Simulation summary

crystal & symmetry & functional & result \\
\hline
monoclinic AgGaTe2 (silver gallium telluride) & C2 & r²SCAN & cell volume V 245.7 Å³; number of atoms in the cell 8; volume per atom 30.72 Å³ \\
tetragonal VAs (vanadium arsenide) & I41md & DFT-LDA & cell volume V (Z = 4) 114.8 Å³ \\
cubic Cu3AsS3 & P213 & r²SCAN & cell volume V (28 atoms) 540.7 Å³; volume per atom 19.31 Å³ \\
monoclinic BaSF & C2/m & HSE & cell volume V 275.3 Å³; number of formula units Z 4 \\
orthorhombic TaNbP2 (tantalum niobium phosphide) & Imm2 & GGA-PBEsol & cell volume V (8 atoms) 124.2 Å³; volume per atom 15.52 Å³ \\
trigonal HgCdOCl2 & P3m1 & rev-vdW-DF2 & cell volume V (Z = 1) 115.5 Å³; volume per atom 23.09 Å³ \\
L12 Pt3Pb & Pm-3m & r²SCAN & cell volume V (4 atoms) 68.83 Å³ \\
CH2ClF & P21 & rev-vdW-DF2 & cell volume V 133.6 Å³; number of atoms in the cell 10 \\